Simulation summary

## Mg4PdAg2 (space group R-3m), neutral Mg vacancy (7-fold site), 28-atom cell
HSE06 results
density of states within about 0.4 eV of the Fermi level: 0.313 states/eV per atom

## hexagonal Hg₃AsS₄Cl (space group P6₃mc, #186)
HSE06 results
theoretical least direct gap: 2.84 eV

## Ta3W (space group Cm)
r²SCAN results
elastic constant (C44): 66.7 GPa
elastic constant (C55): 65.8 GPa
elastic constant (C66): 69.7 GPa
elastic constant (C15): 0.2 GPa
elastic constant (C25): 0.8 GPa
elastic constant (C35): 0.2 GPa

## tetragonal ZrPtIn₅ (space group P4/mmm, #123)
r²SCAN results
permittivity at 633 nm (ε1): 0.72
permittivity at 633 nm (ε2): 21

## trigonal BeInAsTe (space group P3m1, #156)
r2SCAN+rVV10 results
volume: 25.5 Å³ per atom

## cubic La₃Pt₃Bi₄ (space group I4̄3d, #220)
r2SCAN+rVV10 results
volume: 26.3 Å³ per atom

## orthorhombic Ta₃Nb₃As₂P₄ (space group Imm2, #44), neutral missing phosphorus atom (V(P)) (site 1 of 4), 48-atom host supercell
HSEsol results
density of states within about 0.4 eV of the Fermi level: 0.196 states/eV per atom

## tetragonal Na₃MoO₅ (space group I4/mmm, #139)
derived from DFT (r2SCAN) results
band gap of the r2SCAN run from which G0W0 starts: 2.18 eV